Calculated properties

PET-MAD-S 1.6 (machine-learned potential) gives Al1 Ga1 In1 N3 [Cm, #8] a unit cell volume of 295.8 Å³ and a number of atoms in the cell of 24.
GFN1-xTB (tight binding) gives carbon [R3̄m, #166] a volume of the conventional unit cell (hexagonal axes, 12 atoms) of 104.3 Å³ and a volume per atom of 8.692 Å³.
PBEsol predicts that diniobium carbide [P3̄m1, #164] has a unit cell volume (Z = 1) of 41.44 Å³ and a volume per atom of 13.81 Å³.
r2SCAN+rVV10 gives Ba1 Cu1 Sb2 [P4/nmm, #129] a volume of the conventional unit cell of 228.4 Å³ and a number of atoms in the cell of 8.
PET-OMAD-S (machine-learned potential) gives β-AlGaO₃ a cell volume of 201.8 Å³ and a number of formula units Z of 4.
PET-OMat-S (machine-learned potential) gives Al1 In1 Sb2 [P3m1, #156] a volume of the unit cell of 133.2 Å³ and a number of formula units Z of 1.
PET-MAD-S 1.6 (machine-learned potential) predicts that TiTaAl6 [P4/mmm] has a unit cell volume of 124.9 Å³, a number of formula units Z of 1 and a volume per atom of 15.61 Å³.
SevenNet-0 (machine-learned potential) predicts that K2CdPbO4 [I-42m] has a unit cell volume of 329.7 Å³ and a number of atoms in the cell of 16.